Computed values

Y5Mg4Al4 (I4/m, no. 87) by r2SCAN => intensity reflection coefficient at 450 nm 51 %, intensity reflection coefficient at 550 nm 51 %, intensity reflection coefficient at 633 nm 54 %, intensity reflection coefficient at 650 nm 55 %